RbAg2FeV2O8 (P-3) | r2SCAN+U | total magnetic moment: 0.00 μB/formula unit
(C2H6O)(Cl2) (C2/c) | r2SCAN+D4 | net magnetic moment: 0.00 μB per formula unit